Computed values

crystal & symmetry & functional & result \\
\hline
rhombohedral SbSiTe3 & R-3 & r²SCAN+rVV10 & energy above the convex hull 0.0 meV per atom; E_coh 3.16 eV atom⁻¹; mass density 5.46 g/cc; DFT+SOC formation energy -0.129 eV atom⁻¹ \\
K2PdI2Br2 & Pmm2 & r²SCAN+rVV10 & energy above the convex hull 64 meV per atom; E_coh 2.92 eV atom⁻¹; mass density 3.90 g/cc; DFT+SOC formation energy -1.175 eV atom⁻¹ \\
rhombohedral NaAc2PaSe6 & R3 & r²SCAN+rVV10 & energy above the convex hull 85 meV per atom; E_coh 5.08 eV atom⁻¹; mass density 6.23 g/cc; DFT+SOC formation energy -1.901 eV atom⁻¹ \\
monoclinic CsNS2O4F2 & P2_1/c & r2SCAN & energy above the convex hull 105 meV per atom; E_coh 3.95 eV atom⁻¹; mass density 2.96 g/cc \\
orthorhombic SrZnOS & Cmc2_1 & r2SCAN & energy above the convex hull 9 meV per atom; E_coh 4.31 eV atom⁻¹; mass density 4.28 g/cc \\
Zn(NH3)CO3 & Pna21 & r²SCAN+rVV10 & energy above the convex hull 3 meV per atom; E_coh 4.38 eV atom⁻¹; mass density 2.59 g/cc \\
triclinic C12H21ClO3Sn2 & P-1 & r²SCAN+rVV10 & energy above the convex hull 150 meV per atom; E_coh 4.36 eV atom⁻¹; mass density 2.05 g/cc; DFT+SOC formation energy -0.295 eV atom⁻¹ \\
triclinic KTiI3 & P1 & r²SCAN+U+rVV10 & energy above the convex hull 26 meV per atom; mass density 4.05 g/cc; DFT+SOC formation energy -1.247 eV atom⁻¹ \\
orthorhombic KZnScS3 & Cmcm & r2SCAN & energy above the convex hull 20 meV per atom; E_coh 4.20 eV atom⁻¹; mass density 3.00 g/cc \\
monoclinic Na2TlAg3Br6 & C2/m & r²SCAN+rVV10 & energy above the convex hull 38 meV per atom; E_coh 2.86 eV atom⁻¹; mass density 5.55 g/cc; DFT+SOC formation energy -0.925 eV atom⁻¹ \\
Magnéli phase Ti7O13 & - & r²SCAN+U & energy above the convex hull 3 meV per atom; mass density 4.23 g/cc \\
ZrP2Se7 & Fddd & r²SCAN+rVV10 & energy above the convex hull 5 meV per atom; E_coh 3.73 eV atom⁻¹; mass density 4.26 g/cc \\